Calculated properties

Crystal & Symmetry & System & Theory & Result \\
\hline
CuAuGa2O4 & P-6m2 & - & r2SCAN meta-GGA & largest component of the Pockels tensor 0.11 pm/V; maximum electro-optic figure of merit n³r 2.16 pm/V; maximum electro-optic figure of merit n³r/ε (ε along the field) 0.17 pm/V \\
Mg2Mn3O8 & R3m & - & r2SCAN+U & effective density of states in the valence band at 300 K 5e+20 per cm³; energy offset ΔE to the next same-spin valence band 0.00 eV; ΔE to VB top of opposite spin 0.32 eV \\
YNb3(PO4)6 & R3 & - & r2SCAN meta-GGA & highest thickness-shear piezoelectric coupling K² 0.2 %; maximum effective transverse piezoelectric coefficient e31,f 0.16 C/m²; largest piezoelectric energy harvesting (PEH) figure of merit 0.27 GPa \\
FrPuSbO6 & Imma & - & r2SCAN+U & cell volume per atom 17 Å3/atom \\
Pb2Mn2CrO9 & P-1 & - & r2SCAN+U & ∂Eg/∂p -17.8 meV/GPa; computed dE_g/d ln V 1.03 eV; computed V(∂Eg^dir/∂V) 0.81 eV; log-log slope of magnetic moment versus volume 0.16; inverse volume compressibility 58.0 GPa \\
NbCrFe & Imma & - & r2SCAN + SOC & μ_orb of Nb (spins ∥ b) 0.001 μB; μ_orb of Cr (spins ∥ b) -0.012 μB \\
Ba3In11 & Immm & - & r2SCAN meta-GGA & R(450 nm) 66 %; R(550 nm) 63 %; R(633 nm) 63 %; R(650 nm) 63 % \\
Ta2FeRh & P4/mmm & - & r2SCAN meta-GGA & optical absorption per unit volume of a small spherical particle in water between 400 and 700 nm 13 μm²/μm³; optical absorption per unit volume of a small spherical particle in water between 700 and 1350 nm 4.5 μm²/μm³ \\
magnesium molybdate (MgMoO4) & Cmcm & - & r2SCAN meta-GGA & bulk modulus B0 65 GPa \\
La2ZnVO6 & R-3 & - & r2SCAN meta-GGA & total magnetic moment per atom 0.1 μ_B/atom \\
Hf3Al3C5 & P63/mmc & dilute Ge solute & r2SCAN meta-GGA & enthalpy of solution of Ge substituting for C 1.97 eV; heat of solution of germanium on the carbon sublattice at the solubility limit 1.97 eV; Ge_C defect relaxation volume ΔV_rel 14.7 Å³ \\
Ag4HgGe2S7 & Cc & electron carriers & r2SCAN + SOC & S (900 K, doping 1e+18 cm⁻³) -412 μV/K; S (900 K, doping 1e+19 cm⁻³) -231 μV/K; S (900 K, doping 1e+20 cm⁻³) -86 μV/K \\